Pb3S2I2 (space group #12) by r²SCAN => mean distance from S to its 5 nearest neighbours 2.920 Å